hexagonal scandium zirconium nitride ScZrN [P-6m2, no. 187] was studied in LDA, where its unit cell volume equals 90.52 Å³, its number of atoms in the cell equals 6 and its volume per atom equals 15.09 Å³.
Within SevenNet-l3i5+D3(BJ) (machine-learned potential), demicheleite-(Cl) (BiSCl) [Pnma] is found to have a volume of the conventional unit cell of 304.7 Å³ and a number of formula units Z of 4.
Within r2SCAN+rVV10, spinel ZnSc₂Se₄ is found to have a unit cell volume (56 atoms) of 1315 Å³.
Within r2SCAN, Ba2SrAl2Sn2 [Immm] is found to have a cell volume V of 486.4 Å³, a number of atoms in the cell of 14 and a volume per atom of 34.74 Å³.
orthorhombic Mg-Zn compound Mg₃Zn₂ [Immm, no. 71] was studied in rMS-RPBEl, where its cell volume equals 197.7 Å³, its number of formula units Z equals 2 and its volume per atom equals 19.77 Å³.
monoclinic Y₈MnFe₄Sc₃O₂₄ [Cc, no. 9] was studied in HSE06, where its volume of the unit cell equals 1851 Å³, its number of formula units Z equals 4 and its volume per atom equals 11.57 Å³.
Within r2SCAN, orthorhombic erbium nickel germanide ErNiGe [Pnma, no. 62] is found to have a cell volume of 204.8 Å³ and a number of atoms in the cell of 12.
Within r2SCAN, trigonal tellurium is found to have a unit cell volume (3 atoms) of 108.5 Å³.
Within PBE, hexagonal CsLi₃ICl₃ [P-62c, no. 190] is found to have a cell volume of 554.1 Å³, a number of atoms in the cell of 16 and a volume per atom of 34.63 Å³.
Within r2SCAN+rVV10, monoclinic titanium telluride Ti₃Te₇ [P2₁/m, no. 11] is found to have a unit cell volume (80 atoms) of 2227 Å³ and a volume per atom of 27.84 Å³.
Within PET-OMAD-S (machine-learned potential), orthorhombic gallium aluminum phosphide Ga₂AlP₃ [C222, no. 21] is found to have a conventional cell volume of 485.5 Å³ and a number of atoms in the cell of 24.
YSc4AlIn2N8 [Pm] was studied in PBEsol, where its unit cell volume equals 185.8 Å³, its number of formula units Z equals 1 and its volume per atom equals 11.61 Å³.
Within r2SCAN, Pd4NiAgSn2 [P4/nmm] is found to have a unit cell volume of 254.2 Å³ and a number of formula units Z of 2.
Within r2SCAN, GeSi [I4/mmm] is found to have a cell volume of 70.42 Å³, a number of atoms in the cell of 4 and a volume per atom of 17.60 Å³.
W3MoOs4 [P-6m2] was studied in r2SCAN, where its unit-cell volume equals 119.2 Å³ and its number of atoms in the cell equals 8.
Within SevenNet-0 (machine-learned potential), orthorhombic Rh-Ag-Cu compound RhAgCu₂ [Pmm2, no. 25] is found to have a cell volume V of 113.4 Å³ and a number of formula units Z of 2.
SrCaO2 [I41/amd] was studied in rigid-ion Morse (force field), where its volume of the unit cell equals 244.7 Å³, its number of formula units Z equals 4 and its volume per atom equals 15.29 Å³.
Zr6ScGa2P3 [C2/m] was studied in PBEsol, where its cell volume V equals 473.7 Å³ and its number of formula units Z equals 2.
Within PBEsol, rhombohedral In₄Al₃As₆Sb [R3m, no. 160] is found to have a volume of the conventional unit cell (hexagonal axes, Z = 3) of 1124 Å³.
macedonite (lead titanate) was studied in r2SCAN, where its unit cell volume (Z = 1) equals 66.22 Å³.
Within PBE+D3(BJ), Rb2CdI2Cl2 [I4/mmm] is found to have a unit-cell volume (14 atoms) of 503.2 Å³ and a volume per atom of 35.94 Å³.
Within r2SCAN, monoclinic cobalt chromium rhodium selenide CoCrRhSe₄ [Cm, no. 8] is found to have a unit cell volume (Z = 2) of 254.3 Å³ and a volume per atom of 18.16 Å³.
tetragonal Hf-Ti-Rh compound HfTiRh₆ [P4/mmm, no. 123] was studied in HSE06, where its volume of the unit cell equals 114.6 Å³, its number of formula units Z equals 1 and its volume per atom equals 14.32 Å³.
La2ZrO5 [P21/m] was studied in r2SCAN, where its unit-cell volume (Z = 2) equals 251.4 Å³.
Within PET-OMat-S (machine-learned potential), orthorhombic manganese(III) oxide (Mn₂O₃) [Cmcm, no. 63] is found to have a cell volume V (40 atoms) of 477.5 Å³ and a volume per atom of 11.94 Å³.
Ge2HfTiO6 [Amm2] was studied in r2SCAN, where its unit cell volume (20 atoms) equals 260.7 Å³.
Within r2SCAN+rVV10, RbCaSnCl5 [C2/c] is found to have a unit cell volume (Z = 4) of 1037 Å³.
Within LDA, orthorhombic mercury zinc telluride Hg₃ZnTe₄ [Amm2, no. 38] is found to have a unit-cell volume (16 atoms) of 515.8 Å³.
orthorhombic Hf₄Si₅Se [Cmcm, no. 63] was studied in r2SCAN, where its cell volume V equals 682.8 Å³ and its number of atoms in the cell equals 40.
Within PBEsol, orthorhombic La-Y-Co compound LaYCo₂ [Amm2, no. 38] is found to have a unit cell volume (8 atoms) of 164.9 Å³.
Within MACE-MPA-0+D3(BJ) (machine-learned potential), CaC2N2SeS [P-1] is found to have a cell volume (Z = 2) of 263.2 Å³.
orthorhombic lithium iron phosphate (LiFePO₄) [Cmcm, no. 63] was studied in r2SCAN+U+rVV10, where its unit cell volume (Z = 4) equals 280.6 Å³.